Simulation summary

CaAg₂O₄ (No. 88); optPBE-vdW; cell volume V 368.2 Å³; number of formula units Z 4; volume per atom 13.15 Å³
MgAu₂AgAl₂ (No. 164); EAM (force field); volume of the conventional unit cell 108.4 Å³; number of atoms in the cell 6; volume per atom 18.07 Å³
BaNbN₂ (No. 129); DFT (r2SCAN); volume of the unit cell (Z = 2) 138.8 Å³; volume per atom 17.35 Å³
Al₂NP (No. 31); DFT (r2SCAN); cell volume (Z = 2) 116.9 Å³
LiHfZrRh₂CuSn₂ (No. 160); r2SCAN+rVV10; unit cell volume (hexagonal axes) 394.3 Å³; number of formula units Z 3
lanthanum sesquiselenide (La₂Se₃) (No. 70); r2SCAN+D3(BJ); volume of the conventional unit cell 2768 Å³; number of atoms in the cell 80
LuGeSe₃ (No. 14); HSE06+D3; volume of the unit cell 463.2 Å³; number of atoms in the cell 20
Be₆NiO₈ (No. 225); SCAN; volume of the unit cell 397.8 Å³; number of formula units Z 4; volume per atom 6.631 Å³
magnesium silicon arsenide (MgSiAs₂) (No. 33); DFT (PBEsol); unit cell volume (Z = 4) 374.6 Å³; volume per atom 23.41 Å³
ZrCl4 (P2/c); MACE-MPA-0+D3(BJ) (machine-learned potential); unit-cell volume 284.3 Å³; number of formula units Z 2
SnGe2Si5 (I-42m); DFT (PBEsol); volume of the conventional unit cell 355.4 Å³; number of formula units Z 2
Si2ZrTiO8 (Pmm2); MACE-MPA-0 (machine-learned potential); unit cell volume 191.4 Å³; number of atoms in the cell 12
Cs₂CeF₆ (No. 164); DFT (PBE); unit cell volume (9 atoms) 201.4 Å³
Ga₃P₂N (No. 9); PET-MAD-S 1.6 (machine-learned potential); cell volume V (24 atoms) 403.0 Å³
NaCaOs₄P₄ (No. 123); r2SCAN+rVV10; cell volume V 158.3 Å³; number of atoms in the cell 10
EuPt₄Ag (No. 216); PET-OMat-S (machine-learned potential) (remark: not the ground state); conventional cell volume 446.3 Å³; number of atoms in the cell 24; volume per atom 18.60 Å³
Ge2STe (Amm2); r2SCAN+rVV10; unit cell volume 191.9 Å³; number of formula units Z 2; volume per atom 23.99 Å³
IrCuF8 (Imm2); DFT (PBEsol); unit cell volume 266.3 Å³; number of formula units Z 2; volume per atom 13.32 Å³
Ni (Pm-3n); hybrid DFT (HSE06) (remark: doubtful); volume of the unit cell 92.23 Å³; number of atoms in the cell 8; volume per atom 11.53 Å³
Cr₂RuPt (No. 47); DFT (r2SCAN); unit cell volume 51.68 Å³; number of formula units Z 1
Pd₅In₂Sb (No. 139); DFT (r2SCAN); unit cell volume 272.0 Å³; number of formula units Z 2
CuAg5ZnO8 (Immm); DFT (PBEsol); cell volume V 441.6 Å³; number of formula units Z 2
Hf₄Si₃As₅ (No. 6); DFT (r2SCAN); unit cell volume (12 atoms) 215.2 Å³
ordered GeSe₀.₅Te₀.₅ (No. 31); r2SCAN+rVV10; unit cell volume 209.3 Å³; number of atoms in the cell 8